First-principles data

the dysprosium iridium germanide DyIrGe [Pnma, no. 62] was studied in r2SCAN (remark: 4f levels left out), where its calculated energy band gap equals 0.00 eV. MgAl2O4 [R3m] was studied in GW (G₀W₀@r²SCAN), where its calculated energy band gap equals 7.68 eV. The (11-20) surface of potassium rhodium selenide KRhSe2 [R3m, no. 160] (film thickness 9.6 Å) was studied in r²SCAN+D3(BJ), where its calculated energy band gap equals 0.26 eV. Within HSE06, MgCd5P2Cl6 [P-3m1, no. 164] is found to have a calculated energy band gap of 3.24 eV.